Q: What does r2SCAN give for Na2Mg2Si5O13 in #12?
A: The net moment is 0.00 μB per formula unit.

Task: estimate the r2SCAN result for VNiAs in #62.
Answer: net moment 0.00 μB per formula unit

Task: estimate the MGGAC result for FePdCu2 in #99 (remark: another spin order may be lower).
Answer: net moment 3.34 μB per formula unit

Q: What does r2SCAN+rVV10 give for Hg3Cd8RuSe12 in #1?
A: The net moment is 0.00 μB per formula unit.

Q: What does r2SCAN give for NaTaO2 in #11?
A: The net moment is 0.00 μB per formula unit.

Q: What does r2SCAN give for TiNbO3(PO4) in P1?
A: The net moment is 0.00 μB per formula unit.

Q: What does r2SCAN give for Sc2FeZn in #123?
A: The net moment is 1.21 μB per formula unit.

Task: estimate the r2SCAN+rVV10 result for lithium aluminum tetrafluoride (LiAlF4) in #15.
Answer: net moment 0.00 μB per formula unit